Simulation summary

formula  symmetry  case  theory  result
AlInSbBi  Pmm2  -0.8% biaxial strain in the (010) plane  vdW-DF2  energy relative to the unstrained cell 1.018 meV/atom; mean in-plane stress, positive in tension -0.531 GPa
Hg₂GeSiAs₄  I-4, #82  uniaxially strained by -2% along [001]  B1WC  energy relative to the unstrained cell 1.717 meV/atom; uniaxial stress, positive in tension -1.063 GPa
stannite-type copper cadmium tin selenide  -  under biaxial strain of -1.2% in the (100) plane  CHGNet 0.3.0 (machine-learned potential)  energy relative to the unstrained cell 0.381 meV/atom; mean in-plane stress, positive in tension -0.199 GPa
ZrPt4Au4  I4/mmm  +0.75% shear strain between [100] and [001]  EAM (force field)  energy relative to the unstrained cell 0.094 meV/atom; shear stress 0.248 GPa
anatase (titanium dioxide)  -  applied [100]–[001] shear of +3%  PET-MAD-S 1.6 (machine-learned potential)  energy relative to the unstrained cell 1.247 meV/atom; shear stress 1.244 GPa
Pt₃Au₂  P-3m1, #164  under biaxial strain of +1% in the (11-20) plane  EAM (force field)  energy relative to the unstrained cell 2.505 meV/atom; mean in-plane stress, positive in tension 2.375 GPa
SnPtS4  P-4m2  +3% uniaxial strain along [001], other dimensions held  MACE-MPA-0 (machine-learned potential)  energy relative to the unstrained cell 4.468 meV/atom; uniaxial stress, positive in tension 2.051 GPa
YSc₂GaN₄  Cmmm, #65  under biaxial strain of -1.6% in the (001) plane  r2SCAN  energy relative to the unstrained cell 8.085 meV/atom; mean in-plane stress, positive in tension -6.768 GPa